Simulation summary

Task: estimate the PBEsol result for the U-Ni-Al compound U$_{2}$Ni$_{3}$Al (space group P6$_{3}$/mmc) (remark: another spin order may be lower).
Answer: total spin moment 2.03 μB/formula unit

Q: What does LDA give for RbMnAs (space group P4/nmm)?
A: The total spin moment is 0.00 μB/formula unit.

Task: estimate the r²SCAN result for the copper gallium manganese selenide CuGa$_{4}$MnSe$_{8}$ (space group R3m) (remark: another spin order may be lower).
Answer: total spin moment 3.98 μB/formula unit

Task: estimate the r²SCAN result for PtFeCo (space group I4mm).
Answer: total spin moment 5.30 μB/formula unit

Task: estimate the PBEsol+SOC result for the sodium iron bromide Na$_{2}$FeBr$_{4}$ (space group Cmmm) (remark: other calculations of this phase find no net moment).
Answer: total spin moment 4.00 μB/formula unit

Task: estimate the LDA (VWN) result for the Ta-Co-Sn compound TaCo$_{2}$Sn (space group Fm$\bar{3}$m) (remark: doubtful: the smearing may have much effect on the result).
Answer: total spin moment 1.12 μB/formula unit

Q: What does HSEsol give for chalcopyrite ZnSiSb$_{2}$?
A: The total spin moment is 0.00 μB/formula unit.

Task: estimate the r²SCAN result for Ca4MgAl10C10 (space group R3m).
Answer: total spin moment 0.00 μB/formula unit

Q: What does r2SCAN+U give for BiNiO3 (space group P-1)?
A: The total spin moment is 0.00 μB/formula unit.

Q: What does AM05 give for the Mn-Fe-Ni compound Mn$_{3}$FeNi$_{2}$ (space group P4/mmm) (remark: another spin order may be lower)?
A: The total spin moment is 11.61 μB/formula unit.

Q: What does r2SCAN+rVV10 give for Bi$_{2}$GeTe$_{4}$ (space group R3m)?
A: The total spin moment is 0.00 μB/formula unit.

Task: estimate the r²SCAN result for the lead zirconium sulfide PbZrS$_{3}$ (space group Pnma).
Answer: total spin moment 0.00 μB/formula unit

Task: estimate the r2SCAN+U result for MgNiO$_{5}$S (space group C2/c).
Answer: total spin moment 0.00 μB/formula unit

Q: What does PBE0 give for the aluminum tantalum oxide AlTa$_{2}$O$_{6}$ (space group P4$_{2}$/mnm)?
A: The total spin moment is 0.00 μB/formula unit.

Q: What does HSE06 give for the sodium palladium gallium selenide NaPd$_{2}$GaSe$_{4}$ (space group I$\bar{4}$2d)?
A: The total spin moment is 0.00 μB/formula unit.

Task: estimate the r²SCAN result for the Ca-Ni-Cu compound Ca$_{3}$NiCu$_{2}$ (space group Pnma).
Answer: total spin moment 0.00 μB/formula unit

Task: estimate the r²SCAN result for dilithium metasilicate (Li$_{2}$SiO$_{3}$) (space group Cmc2$_{1}$).
Answer: total spin moment 0.00 μB/formula unit

Q: What does r2SCAN+D4 give for germanium disulphide (GeS$_{2}$) (space group P4$_{2}$/nmc)?
A: The total spin moment is 0.00 μB/formula unit.

Q: What does r²SCAN give for HoBi2O4I (space group P4/mmm) (remark: 4f moments left out)?
A: The total spin moment is 0.00 μB/formula unit.

Task: estimate the r²SCAN result for the vanadium nickel phosphide VNiP (space group F$\bar{4}$3m) (remark: another spin order may be lower).
Answer: total spin moment 2.00 μB/formula unit

Task: estimate the r²SCAN result for Li2TaB4H2 (space group P6/mmm).
Answer: total spin moment 0.00 μB/formula unit

Task: estimate the PBEsol result for the manganese zinc gallium germanide Mn$_{4}$Zn$_{3}$GaGe$_{4}$ (space group Amm2) (remark: another spin order may be lower).
Answer: total spin moment 7.96 μB/formula unit

Q: What does r²SCAN give for WCrSi4 (space group P6422)?
A: The total spin moment is 0.00 μB/formula unit.

Q: What does PBE give for bismuth thioiodide (BiSI) (space group Pnma)?
A: The total spin moment is 0.00 μB/formula unit.